{"compound": "orthorhombic CoSO₄", "space_group": "Pnma", "system": "at 600 K", "method": "r²SCAN+U", "cutoff frequency for 50% of the phonon heat transport in 100 nm grains [cm⁻¹]": 76, "cutoff frequency for 90% of the phonon heat transport in 100 nm grains [cm⁻¹]": 304}
{"compound": "tetragonal BeGeN₂", "space_group": "I4̄2d", "system": "at 600 K", "method": "r2SCAN", "cutoff frequency for 50% of the phonon heat transport in 100 nm grains [cm⁻¹]": 152, "cutoff frequency for 90% of the phonon heat transport in 100 nm grains [cm⁻¹]": 456}
{"compound": "olivine-type Na₂ZnCl₄", "system": "at 300 K", "method": "r2SCAN", "cutoff frequency for 50% of the phonon heat transport in 100 nm grains [cm⁻¹]": 36, "cutoff frequency for 90% of the phonon heat transport in 100 nm grains [cm⁻¹]": 96}
{"compound": "tetragonal Sc₂VO₄(AsO₄)", "space_group": "I4̄m2", "system": "at 600 K", "method": "r2SCAN", "cutoff frequency for 50% of the phonon heat transport in 100 nm grains [cm⁻¹]": 119, "cutoff frequency for 90% of the phonon heat transport in 100 nm grains [cm⁻¹]": 343}
{"compound": "orthorhombic Sr₄CoTaO₈", "space_group": "Cmmm", "system": "at 300 K", "method": "r²SCAN+U", "cutoff frequency for 50% of the phonon heat transport in 100 nm grains [cm⁻¹]": 87, "cutoff frequency for 90% of the phonon heat transport in 100 nm grains [cm⁻¹]": 362}
{"compound": "PdZrF6", "space_group": "P-31c", "system": "at 300 K", "method": "r2SCAN", "cutoff frequency for 50% of the phonon heat transport in 100 nm grains [cm⁻¹]": 53, "cutoff frequency for 90% of the phonon heat transport in 100 nm grains [cm⁻¹]": 133}
{"compound": "monoclinic LiGdP₄O₁₂", "space_group": "C2/c", "system": "at 600 K", "method": "r2SCAN", "cutoff frequency for 50% of the phonon heat transport in 100 nm grains [cm⁻¹]": 62, "cutoff frequency for 90% of the phonon heat transport in 100 nm grains [cm⁻¹]": 574}
{"compound": "monoclinic InGa₂MoO₆", "space_group": "C2/c", "system": "at 300 K", "method": "r²SCAN+U", "cutoff frequency for 50% of the phonon heat transport in 100 nm grains [cm⁻¹]": 90, "cutoff frequency for 90% of the phonon heat transport in 100 nm grains [cm⁻¹]": 214}
{"compound": "rhombohedral LaOF", "space_group": "R-3m", "system": "at 600 K", "method": "r2SCAN", "cutoff frequency for 50% of the phonon heat transport in 100 nm grains [cm⁻¹]": 88, "cutoff frequency for 90% of the phonon heat transport in 100 nm grains [cm⁻¹]": 224}
{"compound": "trigonal LaBiSnO₆", "space_group": "P3̄1c", "system": "at 300 K", "method": "r2SCAN", "cutoff frequency for 50% of the phonon heat transport in 100 nm grains [cm⁻¹]": 69, "cutoff frequency for 90% of the phonon heat transport in 100 nm grains [cm⁻¹]": 245}
{"compound": "γ′-GaSe", "system": "at 300 K", "method": "r²SCAN+rVV10", "cutoff frequency for 50% of the phonon heat transport in 100 nm grains [cm⁻¹]": 64, "cutoff frequency for 90% of the phonon heat transport in 100 nm grains [cm⁻¹]": 113}
{"compound": "monoclinic Ag₂B₂Se₃S", "space_group": "C2", "system": "at 300 K", "method": "r2SCAN", "cutoff frequency for 50% of the phonon heat transport in 100 nm grains [cm⁻¹]": 59, "cutoff frequency for 90% of the phonon heat transport in 100 nm grains [cm⁻¹]": 319}